First-principles data

monoclinic Na2SnO3 in C2/c, conduction-band electrons by HSE06 + SOC => Seebeck coefficient at 600 K (doping 1e+18 per cm³) -448 μV/K, Seebeck coefficient at 600 K (doping 1e+19 per cm³) -255 μV/K, Seebeck coefficient at 600 K (doping 1e+20 per cm³) -95 μV/K
beta-SnS, conduction-band electrons by r2SCAN + SOC (remark: The undoped crystal's own electrons and holes change the coefficient by 10 μV/K or more up to 10¹⁸ per cm³ at 600 K and up to 10¹⁹ at 900 K, and the second set's often at heavier doping and lower temperature too. Those values, of which some even have their sign reversed, hang on the gap, and on giving electrons and holes the same relaxation time. r2SCAN usually makes a gap too narrow. HSE06 gives these bands a gap of 0.55 eV) => Seebeck coefficient at 600 K (doping 1e+18 per cm³) -142 μV/K, Seebeck coefficient at 600 K (doping 1e+19 per cm³) -254 μV/K, Seebeck coefficient at 600 K (doping 1e+20 per cm³) -100 μV/K
L12 HoAl3, holes by r2SCAN + SOC (remark: The undoped crystal's own electrons and holes change the coefficient by 10 μV/K or more up to 10²¹ per cm³ at 300 K, up to 10²¹ at 600 K and up to 10²¹ at 900 K, and the second set's often at heavier doping and lower temperature too. Those values, of which some even have their sign reversed, hang on the overlap, and on giving electrons and holes the same relaxation time. r2SCAN can close a real gap. In the DFT code and without spin-orbit coupling, HSE06 gives these bands no gap) => Seebeck coefficient at 600 K (doping 1e+18 per cm³) 0 μV/K, Seebeck coefficient at 600 K (doping 1e+19 per cm³) 0 μV/K, Seebeck coefficient at 600 K (doping 1e+20 per cm³) 0 μV/K, Seebeck coefficient at 600 K (doping 1e+21 per cm³) -1 μV/K
triclinic Li2UMo2O10 in P-1, holes by r2SCAN + SOC (remark: The holes are so heavy that they may hop rather than move in bands, which the calculation assumes) => Seebeck coefficient at 600 K (doping 1e+18 per cm³) 786 μV/K, Seebeck coefficient at 600 K (doping 1e+19 per cm³) 588 μV/K, Seebeck coefficient at 600 K (doping 1e+20 per cm³) 388 μV/K, Seebeck coefficient at 600 K (doping 1e+21 per cm³) 182 μV/K
monoclinic MgHg2Te3 in Cc, conduction-band electrons by HSE06 + SOC => Seebeck coefficient at 600 K (doping 1e+18 per cm³) -266 μV/K, Seebeck coefficient at 600 K (doping 1e+19 per cm³) -108 μV/K
triclinic Ta3S5 in P1, holes by HSE06 + SOC => Seebeck coefficient at 600 K (doping 1e+18 per cm³) 11 μV/K, Seebeck coefficient at 600 K (doping 1e+19 per cm³) 18 μV/K, Seebeck coefficient at 600 K (doping 1e+20 per cm³) 73 μV/K, Seebeck coefficient at 600 K (doping 1e+21 per cm³) 51 μV/K
Sn6SiO8 in P63mc, electrons by HSE06 + SOC => Seebeck coefficient at 600 K (doping 1e+18 per cm³) -600 μV/K, Seebeck coefficient at 600 K (doping 1e+19 per cm³) -402 μV/K, Seebeck coefficient at 600 K (doping 1e+20 per cm³) -213 μV/K, Seebeck coefficient at 600 K (doping 1e+21 per cm³) -49 μV/K
triclinic ZnV2O6 in P-1, holes by r2SCAN + SOC => Seebeck coefficient at 600 K (doping 1e+18 per cm³) 785 μV/K, Seebeck coefficient at 600 K (doping 1e+19 per cm³) 587 μV/K, Seebeck coefficient at 600 K (doping 1e+20 per cm³) 389 μV/K, Seebeck coefficient at 600 K (doping 1e+21 per cm³) 194 μV/K